| Compound | Theory | Remark | Result |
|---|---|---|---|
| amorphous Si49H29N22 at 2.211 g/cm³ | r2SCAN+rVV10 | a learned potential made the glass | Young's modulus 94.559 GPa; mean bond length 2.020 Å; formation energy -0.299 eV/atom; pressure 1.444 GPa |
| non-crystalline Si–B–H (67 at.% Si, 21 at.% B and 12 at.% H, 2.285 g/cc) | r2SCAN+rVV10 | a learned potential made the glass | Young's modulus 114.524 GPa; mean coordination 4.345; mean bond length 2.200 Å; formation energy 0.260 eV/atom; pressure 0.720 GPa |
| non-crystalline C–H (61 at.% C and 39 at.% H, 1.654 g/cc) | r2SCAN+rVV10 | a learned potential made the glass | Young's modulus 85.341 GPa; mean coordination 3.234; mean bond length 1.437 Å; formation energy 0.126 eV/atom; pressure 2.464 GPa |
| non-crystalline N12O7Si81 (2.475 g/cc) | r2SCAN+rVV10 | a learned potential made the glass | Young's modulus 128.756 GPa; mean bond length 2.183 Å; formation energy -0.274 eV/atom; pressure 1.323 GPa |
| amorphous B43N27Si16H14 at 2.610 g/cm³ | r2SCAN+rVV10 | a learned potential made the glass | Young's modulus 243.449 GPa; mean coordination 4.130; mean bond length 1.725 Å; formation energy -0.374 eV/atom; pressure 8.187 GPa |
| non-crystalline B62C9N29 (3.236 g/cc) | r2SCAN+rVV10 | a learned potential made the glass | Young's modulus 668.056 GPa; mean coordination 4.507; mean bond length 1.619 Å; formation energy -0.314 eV/atom; pressure 28.203 GPa |
| amorphous Si71N18H11 at 2.318 g/cm³ | r2SCAN+rVV10 | a learned potential made the glass | Young's modulus 117.756 GPa; mean coordination 3.768; mean bond length 2.171 Å; formation energy -0.104 eV/atom; pressure -1.079 GPa |